When Al4N3P [P3m1] is calculated with PET-MAD-S 1.6 (machine-learned potential), the cell volume V (8 atoms) is 99.21 Å³ and the volume per atom is 12.40 Å³.
We ran vdW-DF-cx on rhombohedral Ba2CoGa [R3m, rhombohedral] and found that its unit cell volume (hexagonal axes, Z = 3) is 380.8 Å³.
We ran MACE-MPA-0 (machine-learned potential) on orthorhombic CoNiSi2 [Pmn2_1, orthorhombic] and found that its cell volume V is 94.49 Å³ and its number of atoms in the cell is 8.
We ran HISS+SOC on monoclinic Mg2Nb2Se7 [C2/m, monoclinic] and found that its unit cell volume (22 atoms) is 624.4 Å³.
We ran PBEsol on spinel MnCr2O4 and found that its conventional cell volume is 579.5 Å³, its number of formula units Z is 8 and its volume per atom is 10.35 Å³.
When Zr4NiPtGe2Si2 [Cm] is calculated with r2SCAN+rVV10, the cell volume (Z = 2) is 336.5 Å³.
We ran PBE+D3 on cubic KO4Cl [F-43m, cubic] and found that its unit cell volume (24 atoms) is 427.9 Å³ and its volume per atom is 17.83 Å³.
When tetragonal HfZr2Mg3 [I4/mmm, tetragonal] is calculated with r²SCAN, the unit cell volume (Z = 4) is 515.8 Å³.
When hexagonal Ni6ZnPb [P-6m2, hexagonal] is calculated with r²SCAN, the unit-cell volume is 98.35 Å³ and the number of atoms in the cell is 8.
When orthorhombic B2Te3 [Imm2, orthorhombic] is calculated with r2SCAN+rVV10, the volume of the conventional unit cell is 224.3 Å³, the number of formula units Z is 2 and the volume per atom is 22.43 Å³.
When orthorhombic Zr3Fe2Ge2Si [Cmcm, orthorhombic] is calculated with r²SCAN, the unit cell volume (32 atoms) is 534.4 Å³.
We ran r²SCAN on Sr2MgLi [P4mm] and found that its unit-cell volume is 149.7 Å³, its number of formula units Z is 1 and its volume per atom is 37.43 Å³.
When monoclinic Ga5AlN6 [Cm, monoclinic] is calculated with PET-OMAD-S (machine-learned potential), the cell volume (24 atoms) is 269.4 Å³.
We ran r²SCAN on tetragonal CaYMgAg [P4mm, tetragonal] and found that its cell volume is 107.2 Å³ and its number of atoms in the cell is 4.
When orthorhombic HfZrTi2As2 [Cmcm, orthorhombic] is calculated with PBEsol, the volume of the conventional unit cell (24 atoms) is 408.2 Å³.
When MnPt5Ni6 [P4/mmm] is calculated with PBEsol, the volume of the unit cell (12 atoms) is 151.6 Å³.
When perovskite LaLuO3 is calculated with LDA, the unit-cell volume is 276.7 Å³ and the number of formula units Z is 4.
When LiInSe2 [P-4m2] is calculated with vdW-DF-C09, the volume of the conventional unit cell (4 atoms) is 104.2 Å³.
When cubic V7Ir [Im-3m, cubic] is calculated with BEEF-vdW, the unit cell volume is 215.3 Å³, the number of atoms in the cell is 16 and the volume per atom is 13.45 Å³.
We ran PET-OMAD-S (machine-learned potential) on orthorhombic Ru2GeSi [Pmn2_1, orthorhombic] and found that its unit-cell volume (8 atoms) is 110.6 Å³.
We ran r²SCAN on orthorhombic Zn3Si2O7 [C222_1, orthorhombic] and found that its volume of the conventional unit cell is 593.8 Å³ and its number of atoms in the cell is 48.
When orthorhombic Ca2SiO4 [P2_12_12_1, orthorhombic] is calculated with r²SCAN, the volume of the conventional unit cell (Z = 4) is 350.6 Å³ and the volume per atom is 12.52 Å³.
We ran PET-OMat-S+D3(BJ) (machine-learned potential) on orthorhombic Ag2GeTe2S [Cmc2_1, orthorhombic] and found that its cell volume V is 652.3 Å³ and its number of atoms in the cell is 24.
We ran optB88-vdW on trigonal HfZrCN [P3m1, trigonal] and found that its conventional cell volume is 49.22 Å³, its number of formula units Z is 1 and its volume per atom is 12.30 Å³.